First-principles data

With HSE06, we obtain for AuRhIn2 (space group P4/mmm) a unit cell volume of 71.65 Å³ and a number of atoms in the cell of 4.
With PET-OMat-S (machine-learned potential), we obtain for Mg2ScGe (space group P4/mmm) a unit cell volume (4 atoms) of 79.32 Å³.
Calculations on CsB3O5 (space group P212121) with r²SCAN yield a cell volume (Z = 4) of 492.1 Å³.
With HSE06+D3, we obtain for GaTeBr (space group Cmc21) a unit cell volume (Z = 4) of 356.0 Å³.
With LDA, we obtain for HgCl2 (space group R-3m) a conventional cell volume (hexagonal axes) of 216.0 Å³, a number of formula units Z of 3 and a volume per atom of 24.00 Å³.
With PBEsol, we obtain for Mo2CoNi (space group Pmmm) a cell volume of 50.44 Å³ and a number of formula units Z of 1.
With PET-OMat-S (machine-learned potential), we obtain for Ti3HfC4 (space group Cmmm) a unit cell volume of 173.4 Å³ and a number of formula units Z of 2.
With PBEsol, we obtain for AuCl3 (space group P21/c) a volume of the unit cell of 441.1 Å³ and a number of atoms in the cell of 16.
With CHGNet 0.3.0 (machine-learned potential), we obtain for TiRuO4 (space group Cmmm) a volume of the conventional unit cell (12 atoms) of 131.6 Å³.
With r²SCAN, we obtain for Mg2BeO3 (space group Cmc21) a cell volume (24 atoms) of 211.0 Å³.
Calculations on La3Si2 (space group R-3) with r²SCAN yield a volume of the conventional unit cell (hexagonal axes) of 1339 Å³ and a number of atoms in the cell of 45.
Calculations on LaAlSi (space group I41md) with r2SCAN+rVV10 yield a conventional cell volume (Z = 4) of 273.6 Å³.
Calculations on SrY3Mg4 (space group P4/mmm) with vdW-DF-cx yield a cell volume V of 228.4 Å³ and a number of atoms in the cell of 8.
Calculations on Li2Ni3Ge2 (space group R-3m) with r²SCAN yield a conventional cell volume (hexagonal axes) of 266.3 Å³ and a number of formula units Z of 3.
With r²SCAN, we obtain for Sc6CO2N2 (space group C2/m) a unit-cell volume (Z = 2) of 278.5 Å³ and a volume per atom of 12.66 Å³.
With PBE, we obtain for WTiRu2O8 (space group P2/m) a cell volume V of 131.3 Å³ and a number of atoms in the cell of 12.
Calculations on PdRu2O4 (space group Pmn21) with r²SCAN yield a cell volume V of 166.3 Å³ and a number of atoms in the cell of 14.
Calculations on Ge2SbGaTe5 (space group P3m1) with LDA yield a unit-cell volume of 239.9 Å³ and a number of atoms in the cell of 9.
With PET-OMat-S (machine-learned potential), we obtain for Ga3AlN2As2 (space group P1) a cell volume V of 136.3 Å³ and a number of formula units Z of 1.
Calculations on InGe (space group F-43m) with PET-OMat-S (machine-learned potential) yield a unit-cell volume of 244.7 Å³ and a number of formula units Z of 4.
With PET-OMat-S (machine-learned potential), we obtain for Ca3RhCu (space group Pmmn) a cell volume (10 atoms) of 254.8 Å³.
Calculations on TaNb5 (space group Cmmm) with HSE06 yield a conventional cell volume of 214.8 Å³ and a number of formula units Z of 2.
With r²SCAN, we obtain for Ca2MgTeO6 (space group R-3) a volume of the conventional unit cell (hexagonal axes, Z = 3) of 351.3 Å³.
With HSE06, we obtain for Ca4AgAu3P4 (space group Imm2) a unit-cell volume of 501.8 Å³ and a number of formula units Z of 2.